DFT results

| formula | space group | system | theory | remark | result | experiment |
|---|---|---|---|---|---|---|
| CsGaO2 | Ima2 | - | r2SCAN meta-GGA | - | calculated band gap 3.89 eV | - |
| TiO(SO4) | No. 129 | spin-restricted | r²SCAN+U | - | density 3.27 g/cm^3 | TiO(SO4) (orthorhombic, Pmn21): density 2.96 g/cm³ |
| LiGe2N3 | No. 36 | - | r2SCAN meta-GGA | - | density 4.88 g/cm^3; decomposition energy (negative if stable) 69 meV per atom; energy of cohesion 4.33 eV atom⁻¹ | - |
| Cs4UO5 | No. 87 | - | r²SCAN+rVV10 | - | volume per atom 24.9 Å3/atom | - |
| NaCuAs | P4/nmm | - | PBEsol with the coupling to phonons | - | electronic specific heat coefficient γ 3.76 mJ/(mol K²) | - |
| Mg3As2 | No. 12 | - | DFT-LDA | - | calculated band gap 0.83 eV | Mg3As2 (cubic, Ia-3): band gap 2.6 eV |
| CuAl | No. 10 | - | DFT-LDA | - | DOS within ~0.2 eV of EF 0.329 states/eV per atom | - |
| GaAl2P3 | No. 44 | - | DFT (PBEsol) | - | unit-cell parameter a 3.863 Å; cell length b 11.59 Å; unit-cell parameter c 5.459 Å; density 2.945 g/cm^3; mean NN distance 2.362 Å | - |
| CsKMn2N4 | F-43m | - | r2SCAN meta-GGA | - | net magnetic moment μ 0.00 μB per atom | - |
| CsSiPTe | C2/m | - | r²SCAN+rVV10 | - | density 3.78 g/cm^3; energy of cohesion 3.45 eV atom⁻¹ | - |
| Lu(BF4)F2 | No. 61 | - | r2SCAN meta-GGA | without LO-TO splitting | highest-frequency Γ mode without LO–TO splitting 1174 cm^-1 | - |
| NaNGeO | No. 160 | - | MACE-MPA-0 (machine-learned potential) | - | lowest q = 0 optical phonon frequency ν_opt (minus sign if imaginary) 65.13 cm^-1 | - |
| NaLu(SeO4)2 | No. 12 | - | HSE06 hybrid DFT | - | formation enthalpy -1.55 eV atom⁻¹ | - |
| Na3AuP2 | P-1 | - | DFT (PBE) | - | formation enthalpy -0.37 eV atom⁻¹ | - |
| SrBi2O6 | P-31m | +1.5% uniaxial strain along [0001] | DFT (PBEsol) | - | mean ε_trans -0.271 % | - |
| SbTeI | No. 12 | - | r²SCAN+rVV10 | - | density 5.84 g/cm^3; decomposition energy (negative if stable) -28 meV per atom; energy of cohesion 2.51 eV atom⁻¹ | SbTeI (orthorhombic): density 5.96 g/cm³ (X-ray density) |
| zinc-blende AlP | F-43m | +2.4% biaxial strain in the (001) plane | r2SCAN meta-GGA | - | calculated minimum direct band gap 3.563 eV | unstrained AlP (zincblende, F-43m): smallest direct gap 3.62 eV (298 K) |
| TiSi | Cmmm | (010) surface, 6.2 Å film | DFT (PBEsol) | - | DOS within ~0.2 eV of EF 0.740 states/eV per atom | - |
| ZrMoC2 | No. 187 | - | DFT (PBEsol) | - | density 7.838 g/cm^3; mean NN distance 2.205 Å; unit-cell parameter a 3.100 Å; unit-cell parameter c 5.376 Å; mean Mo-site bond distance (CN = 6) 2.169 Å | - |
| Ba3S2 | No. 70 | - | r²SCAN+rVV10 | - | density 4.02 g/cm^3; energy of cohesion 4.45 eV atom⁻¹ | - |
| ScSI | No. 186 | - | DFT (PBE) | - | density 3.51 g/cm^3; decomposition energy (negative if stable) 50 meV per atom; energy of cohesion 4.42 eV atom⁻¹ | - |
| SmAgTe2 | No. 164 | - | HSEsol | - | formation enthalpy -1.11 eV atom⁻¹ | - |
| K2TlAlS4 | No. 82 | - | r2SCAN meta-GGA | - | electron band mass 0.69 m0 | - |
| K2CdO2 | No. 60 | - | r2SCAN meta-GGA | - | pressure coefficient of the mean refractive index 0.93 10⁻³ per GPa; maximum stress-optic constant C 7.34 per TPa; highest AO figure of merit for longitudinal acoustic waves 2.15 10⁻¹⁵ s³/kg; largest Brillouin scattering figure of merit n⁷p²/ρv 12.8 10⁻⁹ m² s/kg | - |
| (01-12)-oriented 3R-CuScO2 surface | - | - | HSE06, with the vacuum from r²SCAN | - | surface ionisation energy (IE) of the most stable crystal face calculated with HSE06 5.52 eV; E_vac − EC (HSE06) 1.88 eV | - |
| BiTi2NCl2 | No. 164 | - | r2SCAN meta-GGA | - | smallest principal value of ħω_p 0.71 eV; solar-weighted absorptance of a planar surface 37 %; plasmonic figure of merit −ε′/ε″ at 633 nm 0.35; spectral reflectance at 633 nm 61 %; visible light transmission (VLT) at 10 nm film thickness 49 % | - |
| ordered Sn0.25Si0.75 | No. 156 | using the GeSi3 cell parameters | revPBE | - | calculated band gap 0.00 eV | - |
| SrPb2S3 | No. 164 | - | r2SCAN meta-GGA | - | density 6.11 g/cm^3; decomposition energy (negative if stable) 17 meV per atom; energy of cohesion 3.97 eV atom⁻¹ | - |
| LiAg7 | No. 225 | - | DFT (PBEsol) | - | Poisson's ratio (Hill) 0.340; polycrystalline longitudinal sound velocity 3.957 km/s; polycrystalline shear wave velocity 1.946 km/s; elastic-constant Debye temperature TD 256.1 K | - |
| ordered RbI0.25Cl0.75 | No. 221 | - | revPBE | - | electron band mass 0.42 m0 | - |
| ThIrB2 | No. 62 | - | PET-MAD, quasi-harmonic to first order, on a structure that the potential relaxed and DFT didn't | - | MLIP-predicted CLTE at T = 300 K, averaged over the three axes 8.3 ×10⁻⁶ K⁻¹; average linear CTE (300–1000 K, MLIP) 9.3 ×10⁻⁶ K⁻¹; Grüneisen parameter γ at 300 K (MLIP) 1.86; thermal pressure coefficient at 300 K from a machine-learning potential 4.55 MPa/K; linear thermal expansion coefficient along the a axis at 300 K from a machine-learning potential 10.1 ×10⁻⁶ K⁻¹; MLIP-predicted axial thermal expansion coefficient αb at 300 K 5.8 ×10⁻⁶ K⁻¹ | - |
| Ag2WTe4 | No. 121 | - | HSE06 hybrid DFT | - | calculated smallest direct band-gap energy Eg,dir 1.22 eV | - |